compound; symmetry; functional; result
Ni4BH3; C2/m; r²SCAN; "unit cell volume 110.6 Å³; number of atoms in the cell 16"
orthorhombic ZnHgBeTe3; No. 44; HSE; "unit cell volume 342.9 Å³; number of formula units Z 2"
orthorhombic OsOI2; No. 71; rVV10; "unit cell volume (8 atoms) 201.7 Å³; volume per atom 25.21 Å³"
hexagonal LuNaO2; No. 194; HSE; "unit cell volume (Z = 2) 107.2 Å³; volume per atom 13.40 Å³"
Na3NbOF6; P212121; r²SCAN; unit cell volume (44 atoms) 540.8 Å³
cinnabar HgTe; -; LDA+U+SOC; "unit cell volume 170.4 Å³; number of atoms in the cell 6"
monoclinic GaSc5N6; No. 12; GGA-PBEsol; "unit cell volume (24 atoms) 262.5 Å³; volume per atom 10.94 Å³"
orthorhombic TiMoGe2Si2; No. 22; GGA-PBEsol; unit cell volume (24 atoms) 344.3 Å³